First-principles data

Crystal	Symmetry	Case	Method	Remark	Result
La3AlC	Pm-3m	-	PBEsol	-	lowest optical phonon at the zone centre (negative if imaginary) -97.93 cm⁻¹
Si2GeSn	Cm, #8	[010] axis strained uniaxially by -0.5%	r2SCAN	-	lowest optical phonon at the zone centre (negative if imaginary) 31.76 cm⁻¹
intermetallic W2Mo3	I4/mmm, #139	-	EAM (force field)	-	lowest optical phonon at the zone centre (negative if imaginary) 105.2 cm⁻¹
CdI2-type SiS2	P-3m1	-	vdW-DF3-opt2	-	lowest optical phonon at the zone centre (negative if imaginary) 229.8 cm⁻¹
ThCr2Si2-type SrCo2Si2	I4/mmm, #139	-	HSE06	-	lowest optical phonon at the zone centre (negative if imaginary) 153.4 cm⁻¹
sodium cyanide	Pnma, #62	-	PBEsol	doubtful: two programs disagree under PBEsol	lowest optical phonon at the zone centre (negative if imaginary) 30.12 cm⁻¹
HfTiWC2	R3m	-	SevenNet-0 (machine-learned potential)	-	lowest optical phonon at the zone centre (negative if imaginary) 93.27 cm⁻¹
intermetallic Ir2CoCuAl4	C222, #21	-	HSE06	-	lowest optical phonon at the zone centre (negative if imaginary) -587.8 cm⁻¹
SrGeH6	R-3m, #166	-	PET-MAD-S 1.6 (machine-learned potential)	-	lowest optical phonon at the zone centre (negative if imaginary) -241.4 cm⁻¹
K2SrCd2S4 (potassium strontium cadmium sulfide)	C2/m, #12	-	r2SCAN	-	lowest optical phonon at the zone centre (negative if imaginary) 49.91 cm⁻¹
strontium carbonate	R3m, #160	[0001] axis strained uniaxially by -0.75%	r2SCAN	-	lowest optical phonon at the zone centre (negative if imaginary) 143.2 cm⁻¹
YMoN3 (yttrium molybdenum nitride)	Ama2, #40	-	PBEsol	-	lowest optical phonon at the zone centre (negative if imaginary) 74.52 cm⁻¹
intermetallic SrPtCuZn	R3m, #160	-	HSE06	-	lowest optical phonon at the zone centre (negative if imaginary) 68.94 cm⁻¹
Sb3Al2N5	I-4m2, #119	-	PBEsol	-	lowest optical phonon at the zone centre (negative if imaginary) -35.46 cm⁻¹
SnGe3Si6	I-4m2, #119	[110] axis strained uniaxially by -1%	r2SCAN	-	lowest optical phonon at the zone centre (negative if imaginary) 69.37 cm⁻¹
intermetallic TaNb3Au2	Amm2, #38	-	PBEsol	-	lowest optical phonon at the zone centre (negative if imaginary) 69.08 cm⁻¹
Cd4Hg2Se2TeS3	C2, #5	-	r2SCAN	-	lowest optical phonon at the zone centre (negative if imaginary) 14.68 cm⁻¹
Ti2CuAl5	P4/mmm	-	PBEsol	-	lowest optical phonon at the zone centre (negative if imaginary) 58.65 cm⁻¹
LiAgIn2S4 (lithium silver indium sulfide)	I-4, #82	-	GAM	-	lowest optical phonon at the zone centre (negative if imaginary) 54.20 cm⁻¹
intermetallic CaMgLaAg	F-43m, #216	-	PBEsol	-	lowest optical phonon at the zone centre (negative if imaginary) 70.34 cm⁻¹; electron-phonon coupling constant λ 0.256; electrons' mean free path at 300 K 7.189 nm
Ag2Cu5	C2/c	-	EAM (force field)	-	lowest optical phonon at the zone centre (negative if imaginary) 56.30 cm⁻¹
Sn2S3Se	C2/m, #12	-	rVV10	-	lowest optical phonon at the zone centre (negative if imaginary) 41.06 cm⁻¹
BaMoF6 (barium molybdenum fluoride)	R-3, #148	-	HSE06	-	lowest optical phonon at the zone centre (negative if imaginary) 19.88 cm⁻¹
B1 indium mononitride	-	[110] axis strained uniaxially by +3%	r2SCAN	-	lowest optical phonon at the zone centre (negative if imaginary) 224.1 cm⁻¹